DFT results

## TbVO4 [I41/amd]
r2SCAN results
shortest V–O bond length: 1.71 Å
shortest Tb–O bond length: 2.32 Å

## SrCa2Zn2 [P4/mbm]
r2SCAN results
shortest Zn–Zn distance: 2.57 Å
shortest Ca–Zn bond length: 3.26 Å
shortest Sr–Zn bond length: 3.28 Å

## ScPtGa2 [Cmcm]
r2SCAN results
shortest Pt–Ga bond length: 2.55 Å
shortest Sc–Pt bond length: 2.80 Å

## lithium neptunium titanium sulfide Li4Np3TiS8 [R-3m, rhombohedral]
r2SCAN results
shortest Ti–S bond length: 2.60 Å
shortest Li–S bond length: 2.69 Å
shortest Np–S bond length: 2.76 Å

## tin antimonide Sn3Sb4 [R-3m, rhombohedral]
r2SCAN+rVV10 results
shortest Sb–Sb distance: 2.97 Å
shortest Sn–Sb bond length: 2.98 Å

## ScPdSi [P-62m]
r2SCAN results
shortest Pd–Si bond length: 2.52 Å
shortest Sc–Si bond length: 2.78 Å

## KNbWO6 [Ima2]
r2SCAN results
shortest W–O bond length: 1.76 Å
shortest Nb–O bond length: 1.90 Å
shortest K–O bond length: 2.73 Å

## gold tin sulfide Au2SnS3 [Cmc21, orthorhombic]
r2SCAN+rVV10 results
shortest Au–S bond length: 2.30 Å
shortest Sn–S bond length: 2.41 Å

## potassium lanthanum rhenium oxide K2LaReO6 [Fm-3m, cubic]
r2SCAN results
shortest Re–O bond length: 1.88 Å
shortest La–O bond length: 2.39 Å
shortest K–O bond length: 3.02 Å

## Ag-Au-Zn compound Ag3Au4Zn4 [P-1, triclinic]
r2SCAN results
shortest Au–Zn bond length: 2.62 Å
shortest Ag–Zn bond length: 2.73 Å

## Rb3Np3SnS8 [R-3m]
r2SCAN+rVV10 results
shortest Sn–S bond length: 2.72 Å
shortest Np–S bond length: 2.78 Å
shortest Rb–S bond length: 3.31 Å

## Ni12SiAs3 [P4/mmm, tetragonal]
r2SCAN results
shortest Ni–Ni distance: 2.44 Å
shortest Ni–Si bond length: 2.44 Å
shortest Ni–As bond length: 2.49 Å

## Fe2OF2 [C2/c, monoclinic]
r2SCAN+U results
shortest Fe–O bond length: 1.94 Å
shortest Fe–F bond length: 2.06 Å

## Mg-Pt-In compound Mg3Pt4In4 [Immm, orthorhombic]
r2SCAN results
shortest Pt–In bond length: 2.71 Å
shortest Mg–Pt bond length: 2.77 Å

## hafnium zinc carbide Hf3ZnC2 [P63/mmc, hexagonal]
r2SCAN results
shortest Hf–C bond length: 2.23 Å
shortest Hf–Zn bond length: 2.96 Å

## Cu3GeSe2S2 [Fmm2]
r2SCAN results
shortest Cu–S bond length: 2.27 Å
shortest Ge–S bond length: 2.28 Å
shortest Cu–Se bond length: 2.39 Å

## AgCrS2 (silver chromium disulfide) [R3m, rhombohedral]
r2SCAN results
shortest Cr–S bond length: 2.39 Å
shortest Ag–S bond length: 2.41 Å

## C6H6N9Na3O3 (sodium tricyanomelaminate trihydrate) [P-62c, hexagonal]
r2SCAN+rVV10 results
shortest O–H bond length: 0.97 Å
shortest C–N bond length: 1.17 Å
shortest Na–N bond length: 2.39 Å

## CdLi2GeBr6 [R3, rhombohedral]
r2SCAN+rVV10 results
shortest Li–Br bond length: 2.67 Å
shortest Cd–Br bond length: 2.72 Å
shortest Ge–Br bond length: 2.76 Å

## Ca-Mg-Cu compound CaMgCu10 [Pmmm, orthorhombic]
r2SCAN results
shortest Cu–Cu distance: 2.42 Å
shortest Mg–Cu bond length: 2.74 Å
shortest Ca–Cu bond length: 2.90 Å

## VCoB [Pmma]
r2SCAN results
shortest B–B distance: 1.81 Å
shortest Co–B bond length: 2.07 Å
shortest V–B bond length: 2.22 Å

## titanium oxide Ti6O7 [P-1, triclinic]
r2SCAN+U results
shortest Ti–O bond length: 1.98 Å

## La-Pd-Zn compound La2Pd2Zn [P4/mbm, tetragonal]
r2SCAN results
shortest Pd–Pd distance: 2.80 Å
shortest La–Pd bond length: 2.90 Å
shortest Pd–Zn bond length: 3.02 Å

## 2H-tungsten diselenide
r2SCAN+rVV10 results
shortest W–Se bond length: 2.53 Å

## potassium titanium niobium oxide K3Ti2NbO8 [P-3m1, trigonal]
r2SCAN results
shortest Ti–O bond length: 1.69 Å
shortest Nb–O bond length: 1.99 Å
shortest K–O bond length: 2.52 Å

## Ba4AgIn3 [P4/mmm]
r2SCAN results
shortest Ba–Ag bond length: 3.61 Å
shortest Ba–In bond length: 3.67 Å

## BaScP2O8 [P-3m1, trigonal]
r2SCAN results
shortest P–O bond length: 1.53 Å
shortest Sc–O bond length: 2.07 Å
shortest Ba–O bond length: 2.88 Å

## Ba-In compound Ba3In2 [C2/c, monoclinic]
r2SCAN results
shortest In–In distance: 2.91 Å
shortest Ba–In bond length: 3.55 Å
shortest Ba–Ba distance: 3.77 Å

## ordered Hf0.75Zr0.25O2 [P-1, triclinic]
r2SCAN results
shortest Hf–O bond length: 2.04 Å
shortest Zr–O bond length: 2.05 Å

## LaY15O24 [C2]
r2SCAN results
shortest Y–O bond length: 2.23 Å
shortest La–O bond length: 2.35 Å

## magnesium chromium boride MgCrB4 [Pbam, orthorhombic]
r2SCAN results
shortest B–B distance: 1.71 Å
shortest Cr–B bond length: 2.22 Å
shortest Mg–B bond length: 2.51 Å

## Ba3Pd2Cu2 [C2/m]
r2SCAN results
shortest Cu–Cu distance: 2.51 Å
shortest Pd–Cu bond length: 2.59 Å
shortest Ba–Cu bond length: 3.21 Å